DFT results

formula	symmetry	case	method	remark	result
pharmacolite (CaHAsO4·2H2O)	-	valence-band holes	HSE06+SOC	The holes are so heavy that they may hop rather than move in bands, which the calculation assumes	Seebeck coefficient at 600 K (doping 1e+18 per cm³) 811 μV/K; Seebeck coefficient at 600 K (doping 1e+19 per cm³) 612 μV/K; Seebeck coefficient at 600 K (doping 1e+20 per cm³) 414 μV/K; Seebeck coefficient at 600 K (doping 1e+21 per cm³) 214 μV/K
AuNiSb2	P-3m1	-	SevenNet-0 (machine-learned potential)	-	elastic constant C44 17.29 GPa; Poisson's ratio (Hill average) 0.404; longitudinal speed of sound in a polycrystal 3.399 km/s; transverse speed of sound in a polycrystal 1.367 km/s; elastic Debye temperature 167.0 K
Cu2CdGeS2Se2	C2	-	GGA-PBEsol	-	lowest optical phonon at the zone centre (negative if imaginary) 51.14 cm⁻¹
ordered Ba0.25Ca0.75O	Cmmm	-	GGA-PBEsol	-	lowest optical phonon at the zone centre (negative if imaginary) 82.54 cm⁻¹